First-principles data

| Compound | Space group | Functional | Result |
|---|---|---|---|
| cubic Zn2CrO4 | Fd-3m | r²SCAN+U | conventional cell volume (56 atoms) 581.3 Å³ |
| InGa4P4Sb | R3m | LDA | unit-cell volume (hexagonal axes, 30 atoms) 674.1 Å³; volume per atom 22.47 Å³ |